Computed values

r²SCAN gives Sc₂Hf₅Nb₃C₁₀ (space group P2₁/m, #11) a magnetic moment per formula unit of 0.00 μB.
r2SCAN+rVV10 predicts that BaLa₂W₂O₃N₄ (space group I4/mmm, #139) has a magnetic moment per formula unit of 0.00 μB.